Compound; Symmetry; System; Method; Surface DD-RSH-CAM ionization potential [eV]; E_vac − E_CBM (DD-RSH-CAM) [eV]
AsNThZn; R-3m; (0001) surface plane; DD-RSH-CAM, with the vacuum from r2SCAN+rVV10; 4.52; 3.05
MgSeO3 (magnesium selenite); R-3; (0001) surface plane; DD-RSH-CAM, with the vacuum from r2SCAN+rVV10; 7.67; 0.04